Task: estimate the r²SCAN+rVV10 result for Sr3Pd4Sb4 (Pmmm).
Answer: mean Sr Bader volume 19.5 Å3, mean Pd Bader volume 24.7 Å3 and mean Sb Bader volume 29.7 Å3

Q: What does r²SCAN+rVV10 give for BaAuSe2 (P4mm)?
A: The N(EF) with SOC is 0.18 per eV per atom.

Task: estimate the r²SCAN+rVV10 result for K2OsBr6 (I4/mmm).
Answer: electron density-of-states effective mass 6.7 m0, CB effective density of states at 300 K 4.3e+20 cm⁻³, separation between the lowest conduction band and the next one of the same spin 0.00 eV, effective hole mass 2.0 m0, density-of-states mass md* for holes 3.2 m0 and hole effective density of states (Nv) at 300 K 1.4e+20 cm⁻³

Task: estimate the r²SCAN+U result for Ti2Ge2O5 (Pmma).
Answer: net magnetization 0.00 μB per atom

Task: estimate the r²SCAN result for Ir3Ge2 (Cmcm).
Answer: ρ_calc 16.09 g/cc, energy above the lowest-energy combination of other phases 82 meV per atom, E_coh 6.01 eV per atom and DOS at EF 0.30 per eV per atom

Q: What does PBEsol+DMFT at 600 K with a fixed double counting give for Zr4MnRuO (F-43m) (double counting: fixed, bands: pbesol, kelvin: 600)?
A: The share of the density of states projected onto magnetic ions at the poorer gap edge in dynamical mean-field theory (0 if there is no gap or a wide band sets it) is 0.00 %.

Task: estimate the r²SCAN+rVV10 result for Mg2Ga2S5 (P-3m1) (at a temperature of 300 K).
Answer: phonon frequency below which 50% of the heat is carried 79 cm-1 and phonon frequency below which 90% of the heat is carried 146 cm-1

Task: estimate the r²SCAN result for the TiN/ZnSe(110) interface.
Answer: interfacial energy σ 1.29 J/m2

Q: What does r²SCAN+rVV10 with HSE06 band edges give for F-43m GaSb(110)/P42/nmc HfO2(100)?
A: The barrier height for holes going from GaSb to HfO2 is 3.99 eV and the barrier height for electrons going from HfO2 to GaSb is -1.70 eV.

Q: What does HSE give for ordered Ta2.5Nb0.5N5 (Amm2)?
A: The E_f is -1.11 eV per atom.

Task: estimate the r²SCAN result for 2H-MoS2.
Answer: hole polaron binding energy (Fröhlich model) 0.5 meV and electron Fröhlich polaron binding energy 0.4 meV

Task: estimate the r²SCAN+rVV10 result for Tl3CmCl6 (P21/c).
Answer: total magnetization 7 μB per formula unit and saturation magnetisation μ_0M_s 0.26 T

Q: What does r²SCAN+rVV10 give for Ba3Mn2As2Te2 (I4/mmm)?
A: The rigidity modulus is 24 GPa and the E-modulus is 60 GPa.

Task: estimate the HSE06+SOC result for Cd0.5625Mg0.4375Se0.6875Te0.3125/AlSb grown on AlSb(110) (remark: this method failed a lab check: barrier for electrons).
Answer: barrier height for electrons going from Cd0.5625Mg0.4375Se0.6875Te0.3125 to AlSb 0.896 eV

Task: estimate the r²SCAN+SOC result for electrons as charge carriers in BaPd (Cmcm) (remark: The undoped crystal's own electrons and holes change the coefficient by 10 μV/K or more up to 10²⁰ per cm³ at 300 K, up to 10²⁰ at 600 K and up to 10²¹ at 900 K, and the second set's often at heavier doping and lower temperature too. Those values, of which some even have their sign reversed, hang on the overlap, and on giving electrons and holes the same relaxation time).
Answer: thermoelectric power at 900 K and a carrier density of 1e+18 cm⁻³ 6 μV K⁻¹, thermoelectric power at 900 K and a carrier density of 1e+19 cm⁻³ 5 μV K⁻¹, thermoelectric power at 900 K and a carrier density of 1e+20 cm⁻³ -7 μV K⁻¹ and thermoelectric power at 900 K and a carrier density of 1e+21 cm⁻³ -68 μV K⁻¹

Q: What does HSE give for CdAtBr (P21/m)?
A: The computed lowest direct bandgap is 2.45 eV, the computed Eg^SOC is 1.65 eV and the computed direct band gap with SOC is 1.80 eV.

Task: estimate the r²SCAN+rVV10 result for Ba8RhPt3 (R-3m).
Answer: electric field gradient Vzz at Rh -1.18 ×10²¹ V/m² and (Vxx − Vyy)/Vzz at the Rh site 0.00

Q: What does r²SCAN give for Ca2Pt3ZnGe4 (P-4m2)?
A: The Drude plasma frequency is 5.12 eV, the rms Fermi velocity ⟨v_F²⟩^(1/2) is 6.80 ×10⁵ m/s, the ρλ is 13.5 ×10⁻¹⁶ Ω m², the lowest free-carrier plasma energy is 3.95 eV, the max. plasma freq. is 5.61 eV and the ρλ product along the best axis is 11.4 ×10⁻¹⁶ Ω m².

Task: estimate the r²SCAN result for LuYO3 (P21/m) (fixed LaYO3 cell) (remark: without LO-TO splitting).
Answer: highest optical phonon frequency at Γ 550 cm-1

Q: What does r²SCAN give for La2Ir4CuAs3 (P-4m2)?
A: The bare conduction-electron plasma energy Ep is 2.93 eV, the minimum unscreened plasma energy over polarizations is 1.96 eV, the lowest-energy plasmon is 15.35 eV, the αs (opaque sample) is 50 %, the luminous transmittance T_lum for a 10 nm thin film is 24 % and the width of the hyperbolic frequency range is 0.00 eV.

Q: What does r²SCAN give for La3CdAlS7 (P63)?
A: The bulk/shear modulus ratio is 2.06, the compressional wave velocity is 4.54 km s⁻¹, the shear wave velocity is 2.47 km s⁻¹, the average sound velocity is 2.75 km s⁻¹, the ΘD is 286 K and the minimal lattice thermal conductivity (k_min) is 0.64 W/m·K.

Task: estimate the r²SCAN result for Sr4LaMg5 (P4/mmm).
Answer: elastic constant C11 31.1 GPa, elastic constant C12 18.7 GPa, elastic constant C13 17.7 GPa, elastic constant C33 29.9 GPa, elastic constant C44 22.0 GPa and elastic constant C66 22.4 GPa

Q: What does GGA-PBEsol give for ordered Mg0.6Zn0.1Cd0.3 (Cm) (remark: doubtful: it relaxed to a cell whose proportions differ from the given one's by over 8%)?
A: The mean density of states in a window of roughly ±0.4 eV centred on EF is 0.331 states/eV per atom, the maximum zone-centre phonon frequency ω_max of the modelled cell is 288.9 cm-1 and the E_mix (ref. Mg3Zn2 and Mg3Cd2, both Immm) is 6.692 meV per atom.

Q: What does r²SCAN+U shifted to the HSE06 gap give for LaMnSbO6 (P312)?
A: The zero-frequency electronic refractive index is 2.05, the high-frequency dielectric constant is 4.20, the RI at 589 nm is 2.11, the long-wavelength refractive-index anisotropy is 0.068, the 589 nm birefringence is 0.080 and the constringence is 24.

Q: What does HSE give for wadeite-type K2HfSi3O9?
A: The net magnetization is 0.00 μB per atom.

Q: What does r²SCAN give for AlTaO4 (C2/m)?
A: The magnitude of the Ta quadrupole coupling constant is 455 MHz and the maximum tantalum nuclear quadrupole resonance (NQR) frequency is 97.5 MHz.

Task: estimate the r²SCAN result for chalcopyrite BeSiAs2.
Answer: E_f -0.29 eV per atom

Q: What does r²SCAN+rVV10 give for CsNpCl6 (R-3m)?
A: The E above hull is 36 meV per atom, the E_coh is 3.72 eV per atom, the ρ_calc is 3.60 g/cc and the ΔEf with SOC is -2.040 eV per atom.

Q: What does r²SCAN+rVV10 with HSE06 band edges give for a missing P atom (v_P) in ordered In0.875Ga0.125P (F-43m) (Wyckoff 16e, fractional coordinates (0.88, 0.88, 0.88), defect formation energy minimized over allowed chemical potentials)?
A: The formation energy (EF = Eg/2) is 1.73 eV.

Q: What does HSE give for ThOs2Ge2 (I4/mmm)?
A: The computed electronic band gap is 0.00 eV.

Q: What does r²SCAN+D3(BJ)-ATM give for Zn2Sn2GeO8 (C2) (remark: doubtful)?
A: The directionally averaged hole effective mass (harmonic mean) is 1.785 m0.

Task: estimate the r²SCAN result for high-pressure orthorhombic FeP4 (at a temperature of 600 K).
Answer: phonon frequency at 50% of cumulative κ_lat (grain size 100 nm) 163 cm-1 and phonon frequency at 90% of cumulative κ_lat (grain size 100 nm) 268 cm-1